Simulation summary

With r²SCAN+U, we obtain for BaScCr2O8 (space group No. 164) an electrons per atom (filled shells, Ba 5p) of 5.9, a band centre from the Fermi level (filled shells, Ba 5p) of -12.69 eV, an electrons per atom (filled shells, Sc 3d) of 1.1, a band centre from the Fermi level (filled shells, Sc 3d) of -5.23 eV, an electrons per atom (filled shells, Cr 3d) of 3.9 and a band centre from the Fermi level (filled shells, Cr 3d) of -5.84 eV.
Calculations on CsInZnF6 (space group No. 149) with PET-MAD-S 1.6+D3(BJ) (machine-learned potential) yield a shear modulus (Hill average) of 12.45 GPa, a Young's modulus (Hill average) of 33.52 GPa, an elastic constant C11 of 67.77 GPa, an elastic constant C12 of 40.53 GPa, an elastic constant C13 of 22.78 GPa and an elastic constant C33 of 39.87 GPa.
With r2SCAN, we obtain for C on Si's site next to interstitial N in diamond cubic Si (space group Fd-3m) a transition level above valence band (+1/0) of 0.16 eV and a transition level above valence band (0/-1) of 0.67 eV.
With HSE06+D3, we obtain for W2MoSe6 (space group P-6m2) (+0.75% biaxial strain in the (0001) plane) a lattice constant a of 3.289 Å, a lattice constant c of 20.21 Å, a density of 8.220 g/cm³, a mean distance to the nearest neighbour of 2.517 Å, a shortest distance from W to its first shell of neighbours of 2.519 Å and a longest distance from W to its first shell of neighbours of 2.519 Å.
Calculations on LaW2N3 (space group P2/m) with r2SCAN yield a calculated band gap of 0.00 eV.
Calculations on K2ScPuO4 (space group No. 10) with r2SCAN yield a distance to the next valence band of its spin of 0.08 eV.
Calculations on Nb8Sn (space group No. 139) with MACE-MPA-0 (machine-learned potential) yield a bulk modulus of 168 GPa.
Calculations on MoTeSe (space group R3m) with r²SCAN+rVV10 yield an isochoric specific heat at 298 K of 0.230 J/(g K).